First-principles data

## Li3SF (Pm-3m)
TDDFT on the F centre (PBE0, in an embedded cluster) results
mean F-center absorption energy (TDDFT): 4.74 eV
F-centre excitation energy (lowest band component, TD-DFT): 4.74 eV
TD-DFT splitting of the F-centre absorption band: 0.00 eV